Computed values

r²SCAN with HSE06 band edges predicts that a C-on-O substitution in Aurivillius-phase W2Bi2O9 [Pbcn] (Wyckoff position 8d at (0.25, 0.01, 0.41)) (remark: further charges may be stable) has a transition level above valence band (+4/-2) of 2.55 eV and a transition level below conduction band (+4/-2) of 1.02 eV.

PBE0 gives a Be-on-In substitution in bixbyite In2O3 [Ia-3] (remark: the host may rearrange around Be_In(+1)) a transition level above valence band (+1/0) of 1.23 eV.

HSE06 gives a Ti-on-Ta substitution in M'-type TaYO4 (remark: further charges may be stable) a transition level above valence band (+1/-1) of 1.11 eV, a transition level below conduction band (+1/-1) of 4.56 eV, a transition level above valence band (-1/-2) of 4.99 eV and a transition level below conduction band (-1/-2) of 0.68 eV.

HSE06 predicts that antisite P on the Ga sublattice in Al2GaP3 [Cc] has a transition level above valence band (+2/+1) of 1.26 eV, a transition level below conduction band (+2/+1) of 1.03 eV, a transition level above valence band (+1/0) of 1.35 eV and a transition level below conduction band (+1/0) of 0.94 eV.

r²SCAN with HSE06 band edges gives interstitial Si in SiC [P3m1] (remark: further charges may be stable) a transition level above valence band (+4/+2) of 1.05 eV, a transition level below conduction band (+4/+2) of 1.58 eV, a transition level above valence band (+2/+1) of 2.43 eV, a transition level below conduction band (+2/+1) of 0.20 eV, a transition level above valence band (+1/0) of 2.53 eV and a transition level below conduction band (+1/0) of 0.10 eV.

HSE06 gives an Al-on-Zn substitution in Sn3Zn3Cu6Se4S8 [Cm] (site at 0.18 0 0.84, multiplicity 2, Wyckoff letter a) a transition level above valence band (+1/0) of 0.92 eV and a transition level below conduction band (+1/0) of 0.01 eV.

r²SCAN with HSE06 band edges gives antisite Bi on the Ag sublattice in BiAg3O3 [I41] (Wyckoff site 8b, x = 0.03, y = 0.59, z = 0.12) (remark: further charges may be stable) a transition level above valence band (+2/0) of 1.74 eV, a transition level below conduction band (+2/0) of 0.88 eV, a transition level above valence band (0/-1) of 1.84 eV, a transition level below conduction band (0/-1) of 0.78 eV, a transition level above valence band (-1/-2) of 1.88 eV and a transition level below conduction band (-1/-2) of 0.74 eV.

HSE06 predicts that a Mg-on-Sc substitution in bixbyite Sc2O3 (remark: the host may rearrange around Mg_Sc(+1)) has a transition level above valence band (+1/0) of 0.51 eV and a transition level below conduction band (+1/0) of 5.19 eV.

r²SCAN with HSE06 band edges gives Al on Ge's site in KGeH3 [P21/m] a transition level above valence band (+1/0) of 1.94 eV, a transition level below conduction band (+1/0) of 1.18 eV, a transition level above valence band (0/-1) of 2.12 eV and a transition level below conduction band (0/-1) of 0.99 eV.

HSE06 gives a N-on-Se substitution in ZrIn3Sc3Se8 [R-3m] (Wyckoff position 18h (0.17, 0.83, 0.57)) a transition level above valence band (0/-1) of 0.00 eV and a transition level below conduction band (0/-1) of 0.29 eV.

DD-RSH-CAM gives interstitial Bi in alpha-Bi2Se3 (remark: further charges may be stable) a transition level above valence band (+3/+2) of 0.68 eV, a transition level below conduction band (+3/+2) of 0.01 eV, a transition level above valence band (+2/+1) of 0.69 eV, a transition level below conduction band (+2/+1) of 0.00 eV, a transition level above valence band (+1/0) of 0.69 eV and a transition level below conduction band (+1/0) of 0.00 eV.

DD-RSH-CAM predicts that Nb on Hf's site in Hf7ZrO16 [P-1] (site 2i at 0.33 0.09 0.97) has a transition level above valence band (+1/0) of 4.03 eV, a transition level below conduction band (+1/0) of 2.68 eV, a transition level above valence band (0/-1) of 4.82 eV and a transition level below conduction band (0/-1) of 1.88 eV.

r²SCAN with HSE06 band edges gives a vacant Ir site in ullmannite-type IrSbSe (remark: further charges may be stable) a transition level above valence band (-2/-3) of 1.34 eV and a transition level below conduction band (-2/-3) of 0.56 eV.

r2SCAN predicts that a N-on-O substitution in amorphous yttrium-oxygen (40 at.% Y and 60 at.% O) (mean value for the sites sampled) (remark: the same calculation in HSE06 failed its lab check; a learned potential made the glass) has a transition level above valence band (+1/0) of 1.36 eV, a transition level above valence band (0/-1) of 1.40 eV and a transition level above valence band (+1/-1) of 1.38 eV.

HSE06 gives interstitial Cu in CuMgP [Pnma] a transition level above valence band (+1/0) of 0.49 eV and a transition level below conduction band (+1/0) of 0.00 eV.

r²SCAN with HSE06 band edges predicts that Mg on Cu's site in delafossite CuAlO2 [R-3m] has a transition level above valence band (+1/0) of 2.58 eV, a transition level below conduction band (+1/0) of 0.90 eV, a transition level above valence band (0/-1) of 3.23 eV and a transition level below conduction band (0/-1) of 0.26 eV.

HSE06 predicts that a N-on-Te substitution in GaTeCl [Pnnm] (remark: further charges may be stable) has a transition level above valence band (0/-1) of 0.53 eV and a transition level below conduction band (0/-1) of 2.50 eV.

r2SCAN predicts that a vacancy of S next to a vacancy of S in 2H-MoS2 [P63/mmc] has a transition level above valence band (0/-1) of 0.58 eV.

HSE06 gives an Al-on-Si substitution in HfRu2Si [Fm-3m] a transition level above valence band (0/-1) of 0.00 eV and a transition level below conduction band (0/-1) of 0.84 eV.

r²SCAN with HSE06 band edges predicts that a H interstitial in Nb2Sr4O9 [P63/m] has a transition level above valence band (+1/-1) of 3.67 eV and a transition level below conduction band (+1/-1) of 1.75 eV.

DD-RSH-CAM gives a Br-on-S substitution in Pd2BaS4 [P21/m] (at (0.8, 0.25, 0.51) on a 2e lattice site) a transition level above valence band (+1/0) of 0.76 eV, a transition level below conduction band (+1/0) of 1.29 eV, a transition level above valence band (0/-1) of 1.45 eV and a transition level below conduction band (0/-1) of 0.60 eV.

HSE06 predicts that a vacant Ge site in Cu6BaGe2S8 [Pbcm] (Wyckoff 4c, x = 0.01, y = 0.25, z = 0) (remark: further charges may be stable) has a transition level above valence band (-2/-4) of 1.97 eV and a transition level below conduction band (-2/-4) of 0.12 eV.

HSE06 predicts that Mo on Ca's site in scheelite-type CaMoO4 [I41/a] has a transition level above valence band (+1/0) of 4.06 eV, a transition level below conduction band (+1/0) of 1.01 eV, a transition level above valence band (0/-1) of 4.37 eV and a transition level below conduction band (0/-1) of 0.69 eV.

r2SCAN gives a Ce-on-Zr substitution in amorphous zirconium-oxygen (33.3 at.% Zr and 66.7 at.% O) (mean value for the sites sampled) (remark: the same calculation in HSE06 failed its lab check; a learned potential made the glass) a transition level above valence band (+1/0) of 0.14 eV and a transition level above valence band (0/-1) of 2.68 eV.

r2SCAN predicts that a defect pair of a C-on-O substitution and interstitial Ga in beta-Ga2O3 (remark: at or just beyond a band edge in HSE06) has a transition level above valence band (+1/-1) of 3.61 eV.

HSE06 predicts that a C-on-P substitution in BeSiAsP [I212121] has a transition level above valence band (0/-1) of 0.07 eV and a transition level below conduction band (0/-1) of 1.46 eV.

DD-RSH-CAM gives a vacant O site in sphene (TiCaSiO5) [C2/c] (at (0, 0.07, 0.25) on a 4e lattice site) (remark: further charges may be stable) a transition level above valence band (+2/+1) of 4.51 eV.

r²SCAN+rVV10 with HSE06 band edges predicts that a H interstitial in Al2Mg2S5 [P-3m1] has a transition level above valence band (+1/-1) of 1.35 eV and a transition level below conduction band (+1/-1) of 1.59 eV.

DD-RSH-CAM gives La on Ba's site in BaCuScTe2Se [Cmcm] (remark: further charges may be stable) a transition level above valence band (+1/0) of 1.21 eV and a transition level below conduction band (+1/0) of 0.02 eV.

HSE06 predicts that a vacant Sr site in Be2SrN2 [I4/mcm] (remark: further charges may be stable) has a transition level above valence band (-1/-2) of 0.57 eV and a transition level below conduction band (-1/-2) of 2.49 eV.

HSE06 predicts that a F-on-O substitution in La3SbO3 [C2/m] (crystallographic site 4i, (x, y, z) = (0.31, 0, 0.59)) has a transition level above valence band (+1/0) of 0.72 eV, a transition level below conduction band (+1/0) of 0.58 eV, a transition level above valence band (0/-1) of 0.91 eV and a transition level below conduction band (0/-1) of 0.39 eV.

r²SCAN with HSE06 band edges predicts that a vacant O site in ZnMg2O3 [P-3m1] (crystallographic site 2d, x/a = 1/3, y/b = 2/3, z/c = 0.83) (remark: further charges may be stable) has a transition level above valence band (+2/+1) of 2.66 eV, a transition level below conduction band (+2/+1) of 2.30 eV, a transition level above valence band (+1/0) of 2.97 eV and a transition level below conduction band (+1/0) of 2.00 eV.